Compound & Symmetry & Theory & Remark & Result & observed \\
\hline
cubic BaZrO$_{3}$ & - & DFT-PBEsol & - & static ε$_{r}$ 74.9 & static permittivity 43 (ceramic, at 1 MHz) \\
normal spinel Mg2SnO4 & Fd-3m & DFT-PBEsol & - & min. optical phonon freq. at Γ (imag. as negative) 145.5 cm⁻¹; lattice thermal conductivity at 300 K, averaged over x, y and z 25.74 W/m·K; isotopically pure lattice thermal conductivity κ$_{pure}$ at 300 K, averaged over x, y and z 26.89 W/m·K & - \\
Fe$_{3}$Pd$_{2}$Pt$_{4}$Ni$_{3}$ & P2/m, monoclinic & DFT (r2SCAN) & doubtful: it includes the strain energy of another functional's geometry & ΔE$_{f}$ -0.24 eV/atom & - \\
Ti$_{8}$N$_{7}$ & Fm$\bar{3}$m, cubic & DFT (r2SCAN) & - & ΔE$_{f}$ -1.86 eV/atom & - \\
Hf$_{6}$MnRu$_{5}$ & Immm, orthorhombic & DFT (r2SCAN) & - & net magnetization 0.00 μB/atom & - \\
TiFeAl & Cmcm, orthorhombic & DFT-PBEsol & - & modulus of rigidity (G) 71 GPa; E 185 GPa & - \\
Nb$_{5}$Hf & C2/m, monoclinic & hybrid DFT (HSE06) & - & min. optical phonon freq. at Γ (imag. as negative) 83.42 cm⁻¹ & - \\
K$_{3}$NpBr$_{6}$ & P2$_{1}$/c, monoclinic & r²SCAN+rVV10 & - & DOS effective mass m$_{d}$* of the conduction band 18 m0; effective DOS N$_{c}$ (T = 300 K) 1.9e+21 per cm³; energy of the next same-spin conduction band above the lowest conduction band 0.00 eV; energy separation to the opposite-spin conduction band minimum 0.78 eV; hole density-of-states effective mass 14 m0; VB effective density of states at 300 K 1.2e+21 per cm³ & - \\
ordered Sc$_{3}$In$_{0.5}$Al$_{1.5}$ & P2$_{1}$/m, monoclinic & DFT (r2SCAN) & - & largest magnetic moment from the spin density integrated over an atomic sphere 0.32 μB & - \\
CoMn$_{5}$S$_{8}$ & F$\bar{4}$3m, cubic & DFT (r2SCAN) & - & Co-3d N(E$_{F}$) per eV per Co atom 0.85; Mn-3d N(E$_{F}$) per eV per Mn atom 0.36; S-3p N(E$_{F}$) per eV per S atom 0.31 & - \\
L12 HoGa$_{3}$ & - & DFT (r2SCAN) & - & phonon energy at 50% accumulation of the 77 K electrical resistivity 11 meV & - \\
Ge$_{8}$Si$_{7}$C & R3m, rhombohedral & PET-OMAD-S (machine-learned potential) & - & min. optical phonon freq. at Γ (imag. as negative) 37.29 cm⁻¹ & - \\
Cr$_{3}$TeO$_{8}$ & P6$_{3}$mc, hexagonal & r²SCAN+U & - & cell volume per atom 11.3 Å³/atom & - \\
C$_{6}$H$_{5}$IO & P2$_{1}$/c, monoclinic & r²SCAN+rVV10 & - & computed band gap 2.44 eV & - \\
HfPdAu & C2/m & DFT (r2SCAN) & - & unscreened Drude plasma energy 4.51 eV; smallest principal value of unscreened ħω_p 4.17 eV; lowest volume plasmon energy E$_{p}$ 11.40 eV; total solar absorptance of an opaque surface 55 %; luminous transmittance of a 10 nm thick film 33 %; spectral width of the indefinite-permittivity range 0.00 eV & - \\
tetragonal hafnium oxide (001)/rhombohedral gallium fluoride (01$\bar{1}$2) heterointerface & - & r²SCAN+rVV10 with HSE06 band edges & - & valence band discontinuity ΔE$_{v}$ (positive if higher in HfO$_{2}$) 2.18 eV; conduction band discontinuity ΔE$_{c}$ (positive if higher in HfO$_{2}$) 0.72 eV & - \\